ordered Ga0.5Al0.5Sb (P-4m2); PET-OMAD-S+D3(BJ) (machine-learned potential); cell volume 111.5 Å³; number of atoms in the cell 4
Sc6SiS5 (C2/m); r2SCAN meta-GGA; cell volume 437.0 Å³; number of formula units Z 2
chalcopyrite CuInSe2 (I-42d); MACE-MPA-0 (machine-learned potential); unit-cell volume 406.8 Å³; number of atoms in the cell 16
Ti2FeIr2PdGa2 (P-4m2); DFT (PBEsol); volume of the unit cell 109.6 Å³; number of formula units Z 1
CaMgH4 (P4/mmm); PET-MAD-S 1.6 (machine-learned potential); unit cell volume 64.10 Å³; number of formula units Z 1; volume per atom 10.68 Å³
tribromoborane (P63/m); rVV10; cell volume (8 atoms) 235.3 Å³
MoW2Pt6Cu3 (Cmmm); r2SCAN meta-GGA; conventional cell volume 344.1 Å³; number of formula units Z 2
Ta5Ru3 (P4/mmm); DFT-LDA; conventional cell volume 126.2 Å³; number of formula units Z 1
zinc-blende SiGe; DFT-LDA; volume of the conventional unit cell 166.2 Å³; number of formula units Z 4
Pd2GeO6 (C2/m); r2SCAN+D3(BJ)-ATM; conventional cell volume (Z = 2) 204.6 Å³
sodium perchlorate (Pnma); r2SCAN meta-GGA; unit cell volume (24 atoms) 305.0 Å³; volume per atom 12.71 Å³
CaThI6 (C2/m); PET-MAD-S 1.6+D3(BJ) (machine-learned potential); unit cell volume (Z = 2) 717.3 Å³
Ba2ZnAsSb (P21/m); DFT (PBEsol); unit cell volume (Z = 2) 336.5 Å³
γ-CuI (F-43m); DFT-LDA; volume of the conventional unit cell 209.8 Å³; number of atoms in the cell 8
AgInSn (Ima2); DFT (PBEsol); unit cell volume 267.1 Å³; number of formula units Z 4
Li2CdO2 (P-3m1); r2SCAN meta-GGA; unit cell volume 50.50 Å³; number of formula units Z 1